Calculated properties

formula & symmetry & method & volume of the unit cell [Å³] & number of formula units Z \\
\hline
Ag1 La3 O5 & Pnma & r²SCAN & 642.6 & 4 \\